DFT results

[PET-OMat-S (machine-learned potential)] Sc2Hf2CoIrCu2 (P-4m2, #115): energy of mixing ΔE_mix (reference states: ScHfIrCu and ScHfCoCu, both in space group F-43m) = 2.412 meV per atom